At the hybrid DFT (HSE06) level, ScNiCuSn [F-43m] shows a theoretical band-gap energy of 0.00 eV. At the hybrid DFT (HSE06) level, Li$_{4}$PtGeO$_{6}$ [C2] shows a theoretical band-gap energy of 4.33 eV.